Calculations on Ag(C<sub>8</sub>H<sub>6</sub>ON<sub>4</sub>S)(PF<sub>6</sub>) (Cm) with r2SCAN and r2SCAN+rVV10 yield a maximum electronic contribution to the Pockels coefficient of 12.4 pm/V.
Calculations on MgNbVO<sub>6</sub> (P4<sub>2</sub>nm) with r²SCAN yield a maximum electronic contribution to the Pockels coefficient of 1.96 pm/V.